{"compound": "SrBi2O6", "space_group": "P-31m, trigonal", "method": "AFQMC on the volume (against r²SCAN)", "AFQMC volume correction [%]": -1.7}